Bi3SbO7 (space group P-1)
functional: r2SCAN meta-GGA
C24: 1.6 GPa
C25: -10.4 GPa
C26: -17.0 GPa
C34: 24.8 GPa
C35: 11.1 GPa
C36: -14.0 GPa

PuAc3Rb4O8 (space group R-3m)
functional: r2SCAN meta-GGA
magnetic moment: 0.31 μB/atom

Nb2PaKO8 (space group P-3m1)
functional: r2SCAN meta-GGA
theoretical lowest direct bandgap: 3.81 eV
theoretical energy gap including spin-orbit interaction: 3.64 eV

PtBaAs2 (space group Cmcm)
functional: r2SCAN meta-GGA
EFG tensor eigenvalue Vzz for Ba: -1.22 ×10²¹ V/m²
η of the EFG at Ba: 0.96
Ba quadrupolar coupling constant CQ (absolute value): 6.96 MHz
highest ν_NQR(Ba): 3.98 MHz

inverse Heusler Mn2RuSn (space group F-43m), -1.5% biaxial strain in the (111) plane
functional: DFT (PBEsol)
remark: doubtful
magnetic moment: 0.50 μB/atom

Cu2Ni7Y3 (space group R-3m)
functional: r2SCAN meta-GGA
mean Bader basin volume V_Bader of Y: 14.4 Å³
mean Bader basin volume V_Bader of Ni: 14.6 Å³
mean Bader basin volume V_Bader of Cu: 13.4 Å³

ZnAgSe2 (space group P-4m2)
functional: r2SCAN meta-GGA
lowest principal plasma energy: 0.54 eV
ωp,mid/ωp,max (principal values): 1
α_sol (flat surface): 61 %
visible light transmittance of a film 10 nm thick: 91 %
−ε1/ε2 at 633 nm: 0.00
reflectance at 633 nm: 15 %

low-temperature monoclinic barium bismuthate (space group P2_1/c), T/K = 300
functional: r2SCAN meta-GGA
frequency at which the normalised accumulated lattice thermal conductivity reaches 50%: 90 cm-1
frequency at which the normalised accumulated lattice thermal conductivity reaches 90%: 395 cm-1

K2ReOCl5 (space group Pnma)
functional: r2SCAN+rVV10
EFG tensor eigenvalue Vzz for K: 0.63 ×10²¹ V/m²
η of the EFG at K: 0.65
K quadrupolar coupling constant CQ (absolute value): 0.922 MHz
highest ν_NQR(K): 0.492 MHz
EFG tensor eigenvalue Vzz for Re: 31.2 ×10²¹ V/m²
η of the EFG at Re: 0.01

CuO2F3 (space group P2/m)
functional: r2SCAN+rVV10
occupation n_3d per Cu atom: 8.7
centroid of the occupied Cu 3d PDOS (E_VBM = 0): -4.39 eV
occupation n_2p per O atom: 3.7
centroid of the occupied O 2p PDOS (E_VBM = 0): -4.93 eV
occupation n_2p per F atom: 5.6
centroid of the occupied F 2p PDOS (E_VBM = 0): -3.70 eV

CuGdPbSe3 (space group Cmcm)
functional: r2SCAN+rVV10
nearest-neighbour bond length d(Cu–Se): 2.44 Å
nearest-neighbour bond length d(Gd–Se): 2.86 Å
nearest-neighbour bond length d(Pb–Se): 3.11 Å

ordered ZrSb0.25As0.25P0.5 (space group P-6m2), (0001) slab, terminated by half a layer of Sb, with Zr beneath
functional: r2SCAN meta-GGA
work function: 5.18 eV

TiC on AlGaN2(0001)
functional: r2SCAN meta-GGA
interfacial energy per unit area (γ_int): -0.12 J/m^2

La3SiTe2 (space group Immm)
functional: r2SCAN+rVV10
abs. cross section per particle volume (small sphere in water, 400–700 nm): 13 μm²/μm³
abs. cross section per particle volume (small sphere in water, 700–1350 nm): 7.1 μm²/μm³

AuRbPo2 (space group P4/mbm)
functional: r2SCAN+rVV10
ΔHf: -0.45 eV atom⁻¹

AlGaInAs3 (space group P3m1), uniaxial strain ε = -1.5% along [0001]
functional: r2SCAN meta-GGA
a-axis lattice constant: 4.123 Å
unit-cell edge length c: 9.956 Å
D_calc: 4.943 g/cm3
avg. NN distance rNN: 2.469 Å
shortest In–neighbor distance in the first coordination shell: 2.573 Å
longest center-to-vertex distance in the In coordination polyhedron: 2.614 Å

InZrY (space group P6_3/mmc)
functional: DFT (PBEsol)
lowest optical phonon frequency at Γ (imaginary shown as negative): -66.86 cm-1

NiCo6Fe2Y3 (space group R-3m)
functional: r2SCAN meta-GGA
V/N: 14.8 Å³ per atom

MnOF (space group Imma)
functional: r2SCAN + SOC
orbital magnetic moment of manganese with spins along [0 1 −0.02]: -0.022 Bohr magnetons

V4WC5 (space group P3m1)
functional: r2SCAN meta-GGA
ΔHf: -0.10 eV atom⁻¹

GaAg2BS4 (space group I-4)
functional: r2SCAN meta-GGA
shear modulus of elasticity: 21.6 GPa
E-modulus: 59.4 GPa
Poisson ratio: 0.38
D_calc: 4.69 g/cm3
B: 80.2 GPa
AU: 0.44

PrAsS (space group Pnma), CB electrons
functional: r2SCAN + SOC
remark: The undoped crystal's own electrons and holes change the coefficient by 10 μV/K or more up to 10¹⁸ per cm³ at 300 K, up to 10¹⁹ at 600 K and up to 10²⁰ at 900 K, and the second set's often at heavier doping and lower temperature too. Those values hang on the gap, and on giving electrons and holes the same relaxation time. r2SCAN usually makes a gap too narrow. In the DFT code and without spin-orbit coupling, HSE06 gives these bands a gap of 0.05 eV
(PF/τ)_max (300 K): 16 ×10¹⁰ W/(m K² s)
(PF/τ)_max (600 K): 38 ×10¹⁰ W/(m K² s)
(PF/τ)_max (900 K): 63 ×10¹⁰ W/(m K² s)

FeTeSe (space group Pmn2_1)
functional: r2SCAN meta-GGA
ΔHf: -0.16 eV atom⁻¹

HfCs2F4Cl2 (space group C2/m)
functional: DFT (PBEsol)
remark: doubtful
hole effective mass mh* harmonically averaged over directions: 2.977 m0
Poisson's ratio (Voigt–Reuss–Hill average): 0.325

TiScSbO6 (space group P2_12_12)
functional: r2SCAN+rVV10
theoretical lowest direct bandgap: 3.25 eV

Ba3Ga2Si4 (space group C2/m)
functional: r2SCAN meta-GGA
B0: 54 GPa

Ga2GeO5 (space group Pnnm)
functional: HSE06 hybrid DFT
theoretical lowest direct bandgap: 4.48 eV
theoretical energy gap including spin-orbit interaction: 4.48 eV

C8H7Cl4N2O2 (space group P2_1/m)
functional: r2SCAN+rVV10
lightness (L*): 42
redness (a*): -3
colour coordinate b*: -7
chroma C*: 8

hexagonal GST-147 (space group P-3m1), vacant antimony site (Va_{Sb}), Wyckoff position 2d (1/3, 2/3, 0.15), most favorable growth conditions for the defect
functional: r2SCAN+rVV10 with HSE06 band edges
E_f(q = 0, EF = E_VBM): 0.15 eV
E_f(q = -1, EF = E_VBM): 0.15 eV
E_f(q = -2, EF = E_VBM): 0.15 eV
E_f(q = -3, EF = E_VBM): 0.16 eV

AgYNa2I5Br (space group P1)
functional: r2SCAN meta-GGA
Hill-averaged shear modulus GH: 5.16 GPa
Young's modulus (Voigt–Reuss–Hill average): 13.67 GPa
frequency of the highest optical mode at Γ in the computed cell: 187.8 cm-1
Poisson's ratio (Voigt–Reuss–Hill average): 0.325
isotropic aggregate VP: 2.180 km s⁻¹
polycrystalline shear wave velocity: 1.109 km s⁻¹

CaAs (space group P-62m), positive charge carriers (holes)
functional: HSE06 + SOC
(PF/τ)_max (300 K): 3.3 ×10¹⁰ W/(m K² s)
(PF/τ)_max (600 K): 12 ×10¹⁰ W/(m K² s)
(PF/τ)_max (900 K): 24 ×10¹⁰ W/(m K² s)

GeTeF6 (space group R-3), at 10 gigapascals
functional: PBE0
theoretical direct gap Eg,dir: 4.179 eV